Calculated properties

Calculations on the (01-12) surface of calcite-type InBO3 (half a layer of BO termination above O) with r2SCAN meta-GGA yield an occupied surface-state energy relative to the VBM of 0.66 eV, an offset of the empty surface band minimum below the bulk CBM of 0.28 eV and a mean tensile surface stress (τ11 + τ22)/2 of 1.1 N/m.

Calculations on the (101) surface of SrCu2(SeO3)2Cl2 [P21] (ending in Cl over CuCl, SeO and SrO) with r2SCAN meta-GGA yield an occupied surface-state energy relative to the VBM of 0.54 eV and a mean tensile surface stress (τ11 + τ22)/2 of 0.0 N/m.

Calculations on the (110) surface of orthorhombic Ca2PtO4 [Pbam] (Ca termination above O) with r2SCAN meta-GGA yield an occupied surface-state energy relative to the VBM of 0.31 eV, an offset of the empty surface band minimum below the bulk CBM of 0.14 eV and a mean tensile surface stress (τ11 + τ22)/2 of 0.3 N/m.

Calculations on the (100) surface of orthorhombic Cs2TlBr5 [Pnma] (half a layer of Cs termination above Cs, 3 Br, 3 Br, half a layer of Cs and Tl) with r²SCAN+rVV10 yield an occupied surface-state energy relative to the VBM of 0.19 eV and a mean tensile surface stress (τ11 + τ22)/2 of 0.0 N/m.

Calculations on the (001) surface of triclinic LaAg(SeO4)2 [P-1] (O termination above O and O) with r2SCAN meta-GGA yield an occupied surface-state energy relative to the VBM of 0.16 eV and a mean tensile surface stress (τ11 + τ22)/2 of 0.8 N/m.

Calculations on the (10-14) surface of rhombohedral RhBO3 [R-3c] (O termination above RhBO) with r2SCAN meta-GGA yield an occupied surface-state energy relative to the VBM of 0.28 eV, an offset of the empty surface band minimum below the bulk CBM of 0.41 eV and a mean tensile surface stress (τ11 + τ22)/2 of 1.2 N/m.

With r²SCAN+U, we obtain for the (110) surface of pyroxene NaGe2VO6 (O termination above VO) an occupied surface-state energy relative to the VBM of 0.53 eV and a mean tensile surface stress (τ11 + τ22)/2 of 0.9 N/m.

With r²SCAN+U, we obtain for the (010) surface of monoclinic BaCaFeF7 [P2/c] (half a layer of F termination above 2 F) an occupied surface-state energy relative to the VBM of 0.30 eV, an offset of the empty surface band minimum below the bulk CBM of 0.18 eV and a mean tensile surface stress (τ11 + τ22)/2 of 0.5 N/m.